DFT results

| Compound | Symmetry | System | Functional | Result |
|---|---|---|---|---|
| Ti2Sn3S7Se3 | P3m1 | +1.5% uniaxial strain along [11-20] | r²SCAN+D3(BJ) | energy difference ΔE with respect to the unstrained lattice 1.889 meV atom⁻¹; uniaxial stress σ (positive in tension) 1.775 GPa |
| Mg2Cd3S4Se | Imm2 | -0.75% biaxial strain in the (001) plane | r²SCAN-L | energy difference ΔE with respect to the unstrained lattice 0.576 meV atom⁻¹; average in-plane stress (tensile positive) -0.322 GPa |
| Al12FeRu3 | Amm2 | under biaxial strain of -1.5% in the (001) plane | DFT (r2SCAN) | energy difference ΔE with respect to the unstrained lattice 6.008 meV atom⁻¹; average in-plane stress (tensile positive) -3.833 GPa |
| Mo8NbW2 | C2/m | under biaxial strain of -1.2% in the (001) plane | MACE-MPA-0 (machine-learned potential) | energy difference ΔE with respect to the unstrained lattice 6.048 meV atom⁻¹; average in-plane stress (tensile positive) -5.164 GPa |
| Cd2Al2SiGeO8F2 | C2 | -1.6% uniaxial strain along [010] | DFT-PBEsol | energy difference ΔE with respect to the unstrained lattice 2.042 meV atom⁻¹; uniaxial stress σ (positive in tension) -3.732 GPa |
| Ag3AlGa2O6 | C2/m | ε_[001] = +1%, uniaxial | CHGNet 0.3.0 (machine-learned potential) | energy difference ΔE with respect to the unstrained lattice 0.496 meV atom⁻¹; uniaxial stress σ (positive in tension) 1.327 GPa |
| HgTe | P42/mnm | +1.5% biaxial strain in the (001) plane | optPBE-vdW | energy difference ΔE with respect to the unstrained lattice 2.167 meV atom⁻¹; average in-plane stress (tensile positive) 0.592 GPa |
| CGaMo2 MAX phase | - | strained +2.25% in shear between [1-100] and [11-20] | PET-OMAD-S (machine-learned potential) | energy difference ΔE with respect to the unstrained lattice 1.443 meV atom⁻¹; tangential stress 1.566 GPa |
| BiO12Y6 | R-3 | ε_[0001] = -2.4%, uniaxial | MACE-MPA-0 (machine-learned potential) | energy difference ΔE with respect to the unstrained lattice 5.010 meV atom⁻¹; uniaxial stress σ (positive in tension) -4.674 GPa |
| AlAs5Ga6N2 | Cm | -3.6% strain along the [010] axis, no transverse cell relaxation | PET-OMAD-S (machine-learned potential) | energy difference ΔE with respect to the unstrained lattice 11.94 meV atom⁻¹; uniaxial stress σ (positive in tension) -5.848 GPa |
| In3Pd2 | P-3m1 | under biaxial strain of -2.4% in the (0001) plane | CHGNet 0.3.0 (machine-learned potential) | energy difference ΔE with respect to the unstrained lattice 3.492 meV atom⁻¹; average in-plane stress (tensile positive) -1.260 GPa |
| InO4Ta | C2/m | ε_[010] = +1.5%, uniaxial | PET-MAD-S 1.6 (machine-learned potential) | energy difference ΔE with respect to the unstrained lattice 2.232 meV atom⁻¹; uniaxial stress σ (positive in tension) 3.368 GPa |
| HfPdSb | P-62m | under biaxial strain of +1% in the (0001) plane | CHGNet 0.3.0 (machine-learned potential) | energy difference ΔE with respect to the unstrained lattice 0.574 meV atom⁻¹; average in-plane stress (tensile positive) 0.350 GPa |
| Co6Ge6U | P6/mmm | ε_[11-20] = +0.8%, uniaxial | MACE-MPA-0 (machine-learned potential) | energy difference ΔE with respect to the unstrained lattice 0.519 meV atom⁻¹; uniaxial stress σ (positive in tension) 1.533 GPa |
| stannite Cu2ZnSiTe4 | I-42m | +1.5% uniaxial strain along [110] | PET-OMAD-S (machine-learned potential) | energy difference ΔE with respect to the unstrained lattice 1.165 meV atom⁻¹; uniaxial stress σ (positive in tension) 0.949 GPa |
| ordered W0.5Mo0.5S2 | P-6m2 | under biaxial strain of +4.5% in the (0001) plane | vdW-DF3-opt2 | energy difference ΔE with respect to the unstrained lattice 57.80 meV atom⁻¹; average in-plane stress (tensile positive) 10.97 GPa |
| BeLi2SiTe4 | P1 | under biaxial strain of +3% in the (001) plane | DFT-PBEsol | energy difference ΔE with respect to the unstrained lattice 4.085 meV atom⁻¹; average in-plane stress (tensile positive) 0.855 GPa |
| As2Se3 | P-3m1 | +2.4% (0001) biaxial strain, out-of-plane dimension fixed | rev-vdW-DF2 | energy difference ΔE with respect to the unstrained lattice 10.54 meV atom⁻¹; average in-plane stress (tensile positive) 2.766 GPa |
| BrH2I3Tl2 | Fmm2 | under biaxial strain of -0.5% in the (001) plane | SCAN+rVV10 | energy difference ΔE with respect to the unstrained lattice 0.230 meV atom⁻¹; average in-plane stress (tensile positive) -0.178 GPa |